At the r²SCAN level, a La3S4 contact on SiGe (100) shows an interfacial energy per unit area (γ_int) of 0.81 J m-2. According to r²SCAN, a Pt3Zn contact on β-Ga2O3 (100) has an interfacial energy per unit area (γ_int) of 1.68 J m-2. According to r²SCAN, a Ca contact on Ge (111) has an interfacial energy per unit area (γ_int) of -2.27 J m-2. At the r²SCAN level, VIr on Si(111) shows an interfacial energy per unit area (γ_int) of 0.18 J m-2.